DFT results

1. trigermanium tetranitride (Ge3N4) (I-43d), at 600 kelvin: DFT-r2SCAN isotopically pure lattice thermal conductivity 41 W/(m K), isochoric heat capacity 3.23 MJ/(m³ K), heat capacity weighted anharmonic linewidth percent of frequency 0.46, cubic forces at classical thermal displacements percent of harmonic 17
2. copper trifluoride (CuF3) (Im-3), at 300 kelvin: DFT-r2SCAN isotopically pure lattice thermal conductivity 8.0 W/(m K), isochoric heat capacity 2.91 MJ/(m³ K), heat capacity weighted anharmonic linewidth percent of frequency 1.7, cubic forces at classical thermal displacements percent of harmonic 19